DFT results

r2SCAN+rVV10 predicts that NaCs₂Se₂ in C2/m, no. 12 has a volume of the conventional unit cell of 731.4 Å³, a number of atoms in the cell of 20 and a volume per atom of 36.57 Å³.

DFT (PBEsol) predicts that Zr5Sb3S in P63/mcm has a volume of the conventional unit cell of 365.6 Å³ and a number of atoms in the cell of 18.

r2SCAN+U gives FeInO3 in R-3 a cell volume V (hexagonal axes) of 344.4 Å³, a number of atoms in the cell of 30 and a volume per atom of 11.48 Å³.

r2SCAN-L predicts that GaAl4N2As3 in I-4m2 has a unit cell volume (20 atoms) of 336.9 Å³.

rSCAN gives C in Ia-3, no. 206 a unit-cell volume of 88.62 Å³, a number of atoms in the cell of 16 and a volume per atom of 5.539 Å³.

r2SCAN meta-GGA gives Pu₂CoNaO₈ in Cmmm, no. 65 a volume of the conventional unit cell of 301.9 Å³ and a number of formula units Z of 2.

HSE06 hybrid DFT gives Ca2IrZn6 in P-3m1 a unit cell volume (9 atoms) of 166.0 Å³.

r2SCAN meta-GGA gives CaBaPBr in R-3m, no. 166 a unit cell volume (hexagonal axes, Z = 6) of 819.0 Å³.